KTlSnF₆ (P-31c) was studied in r²SCAN shifted to the HSE06 gap, where its ordinary refractive index at 589 nm equals 1.54 and its refractive index along the c axis at 589 nm equals 1.53.
Within r²SCAN shifted to the HSE06 gap, alpha-BeSO₄ is found to have an ordinary refractive index at 589 nm of 1.56 and a refractive index along the c axis at 589 nm of 1.55.
Within r²SCAN shifted to the HSE06 gap with spin–orbit coupling, BaPbCl₄ (P4/mmm) is found to have an ordinary refractive index at 589 nm of 1.97 and a refractive index along the c axis at 589 nm of 1.96.
LaVO₃ (Imma) was studied in r²SCAN+U shifted to the HSE06 gap, where its refractive index for 589 nm light polarised parallel to the b-axis equals 2.20 and its refractive index along the c axis at 589 nm equals 2.64.
Within r²SCAN shifted to the HSE06 gap, AgRhS2 (P3m1) is found to have an ordinary refractive index at 589 nm of 5.41 and a refractive index along the c axis at 589 nm of 5.29.
Within r²SCAN+rVV10 shifted to the HSE06 gap, Na2Pb3US6 (C2/m) is found to have an index of refraction at 7° to the a-axis for a wavelength of 589 nm of 2.62, a refractive index for 589 nm light polarised parallel to the b-axis of 2.63 and an index of refraction at 589 nm almost perpendicular to the ab-plane of 2.77.
Cs2LaNpS4 (P-3m1) was studied in r²SCAN+rVV10 shifted to the HSE06 gap, where its ordinary refractive index at 589 nm equals 2.59 and its refractive index along the c axis at 589 nm equals 2.22.
Na₃Ce₂AgSe₆ (C2/m) was studied in r²SCAN+rVV10 shifted to the HSE06 gap, where its refractive index for 589 nm light polarised parallel to the b-axis equals 1.51, its refractive index for 589 nm light polarised parallel to the a-axis equals 1.73 and its RI (λ = 589 nm, ⊥ ab plane) equals 2.70.
Within r²SCAN shifted to the HSE06 gap, RbGeB₃O₇ (Pna2₁) is found to have a refractive index for 589 nm light polarised parallel to the a-axis of 1.57, a refractive index for 589 nm light polarised parallel to the b-axis of 1.58 and a refractive index along the c axis at 589 nm of 1.58.
Within r²SCAN+rVV10 shifted to the HSE06 gap, Rb₂LiGaSb₂ (Ibam) is found to have a refractive index for 589 nm light polarised parallel to the a-axis of 3.48, a refractive index for 589 nm light polarised parallel to the b-axis of 3.09 and a refractive index along the c axis at 589 nm of 3.73.
C8H2O4F4·2H2O (P21/c) was studied in r²SCAN+rVV10 shifted to the HSE06 gap, where its refractive index for 589 nm light polarised parallel to the b-axis equals 1.56, its index of refraction at 589 nm for light polarized 30° from the c-axis equals 1.73 and its index of refraction at 19° to the a-axis for a wavelength of 589 nm equals 1.87.
Within r²SCAN+U shifted to the HSE06 gap, FeInGaF₆ (C2) is found to have a refractive index along the c axis at 589 nm of 1.64, a refractive index for 589 nm light polarised parallel to the b-axis of 1.65 and a refractive index for 589 nm light polarised parallel to the a-axis of 1.65.
LiAgPuO₄ (Imma) was studied in r²SCAN shifted to the HSE06 gap, where its refractive index for 589 nm light polarised parallel to the a-axis equals 2.54, its refractive index for 589 nm light polarised parallel to the b-axis equals 3.18 and its refractive index along the c axis at 589 nm equals 2.62.
RbLiAc₂S₄ (Cmcm) was studied in r²SCAN+rVV10 shifted to the HSE06 gap, where its refractive index for 589 nm light polarised parallel to the a-axis equals 2.22, its refractive index for 589 nm light polarised parallel to the b-axis equals 2.18 and its refractive index along the c axis at 589 nm equals 2.20.
Within r²SCAN shifted to the HSE06 gap, BaAgScS₃ (P2₁/m) is found to have an index of refraction at 25° to the a-axis for a wavelength of 589 nm of 2.62, a refractive index for 589 nm light polarised parallel to the b-axis of 2.72 and an index of refraction at 589 nm for light polarized 43° from the c-axis of 2.75.
Within r²SCAN+rVV10 shifted to the HSE06 gap, Na₂PuCl₅ (Cmcm) is found to have a refractive index for 589 nm light polarised parallel to the a-axis of 1.57, a refractive index for 589 nm light polarised parallel to the b-axis of 1.59 and a refractive index along the c axis at 589 nm of 1.61.
K₃Rh(C₂O₄)₂Cl₂·4H₂O (C2/m) was studied in r²SCAN shifted to the HSE06 gap, where its refractive index for 589 nm light polarised parallel to the b-axis equals 1.59, its index of refraction at 589 nm for light polarized 16° from the c-axis equals 1.60 and its index of refraction at 43° to the a-axis for a wavelength of 589 nm equals 1.80.
Within r²SCAN shifted to the HSE06 gap, Rb2PbZnO4 (I-4) is found to have an ordinary refractive index at 589 nm of 2.12 and a refractive index along the c axis at 589 nm of 2.17.
Pb₃(AsO₄)Br₃ (R3m) was studied in r²SCAN+rVV10 shifted to the HSE06 gap, where its ordinary refractive index at 589 nm equals 2.12 and its refractive index along the c axis at 589 nm equals 2.00.
C₁₄H₁₈N₂O₃S (P-1) was studied in r²SCAN+rVV10 shifted to the HSE06 gap, where its index of refraction at 36° to the a-axis for a wavelength of 589 nm equals 1.54, its index of refraction at 589 nm almost perpendicular to the ab-plane equals 1.87 and its n (λ = 589 nm, E at 44° to b) equals 1.98.
Within r²SCAN+rVV10 shifted to the HSE06 gap, C₁₄H₁₀F₂O₄S₂ (P-1) is found to have an index of refraction at 33° to the a-axis for a wavelength of 589 nm of 1.61, a n (λ = 589 nm, E at 34° to b) of 1.91 and an index of refraction at 589 nm for light polarized 19° from the c-axis of 2.10.
KLuCoO₃ (Cmcm) was studied in r²SCAN+U shifted to the HSE06 gap, where its refractive index for 589 nm light polarised parallel to the a-axis equals 1.90, its refractive index for 589 nm light polarised parallel to the b-axis equals 1.78 and its refractive index along the c axis at 589 nm equals 1.93.
Li5Fe5Si7O24 (P1) was studied in r²SCAN+U shifted to the HSE06 gap, where its index of refraction at 40° to the a-axis for a wavelength of 589 nm equals 1.63, its n (λ = 589 nm, E at 38° to b) equals 1.64 and its index of refraction at 589 nm almost perpendicular to the ab-plane equals 1.69.
Within r²SCAN shifted to the HSE06 gap with spin–orbit coupling, NaPbScF₆ (P-31c) is found to have an ordinary refractive index at 589 nm of 1.59 and a refractive index along the c axis at 589 nm of 1.58.
Within r²SCAN+U shifted to the HSE06 gap, LiMnF₄ (P2₁/c) is found to have an index of refraction at 589 nm almost perpendicular to the ab-plane of 1.56, a refractive index for 589 nm light polarised parallel to the b-axis of 1.59 and an index of refraction at 8° to the a-axis for a wavelength of 589 nm of 1.62.
Within r²SCAN+rVV10 shifted to the HSE06 gap, Ba₂(CN₂)BrCl (Cm) is found to have a refractive index for 589 nm light polarised parallel to the b-axis of 1.74, an index of refraction at 589 nm for light polarized 23° from the c-axis of 1.74 and an index of refraction at 16° to the a-axis for a wavelength of 589 nm of 1.98.
Within r²SCAN shifted to the HSE06 gap, CaYAuS₃ (Cmcm) is found to have a refractive index for 589 nm light polarised parallel to the a-axis of 2.80, a refractive index for 589 nm light polarised parallel to the b-axis of 2.80 and a refractive index along the c axis at 589 nm of 2.82.
SrCu₂(TeO₃)₂Cl₂ (P2₁) was studied in r²SCAN shifted to the HSE06 gap, where its index of refraction at 589 nm for light polarized 29° from the c-axis equals 1.98, its refractive index for 589 nm light polarised parallel to the b-axis equals 1.98 and its index of refraction at 36° to the a-axis for a wavelength of 589 nm equals 2.01.
KAsO₃ (P-1) was studied in r²SCAN shifted to the HSE06 gap, where its index of refraction at 589 nm for light polarized 37° from the c-axis equals 1.60, its index of refraction at 589 nm for light polarized 53° from the c-axis equals 1.60 and its index of refraction at 38° to the a-axis for a wavelength of 589 nm equals 1.64.
Within r²SCAN+U shifted to the HSE06 gap, LiVF₃ (R3c) is found to have an ordinary refractive index at 589 nm of 1.51 and a refractive index along the c axis at 589 nm of 1.52.
Ba3Tb2IrO9 (P-3m1) was studied in r²SCAN shifted to the HSE06 gap, where its ordinary refractive index at 589 nm equals 2.77 and its refractive index along the c axis at 589 nm equals 2.51.
GaO (Immm) was studied in r²SCAN shifted to the HSE06 gap, where its refractive index for 589 nm light polarised parallel to the a-axis equals 2.08, its refractive index for 589 nm light polarised parallel to the b-axis equals 2.06 and its refractive index along the c axis at 589 nm equals 2.23.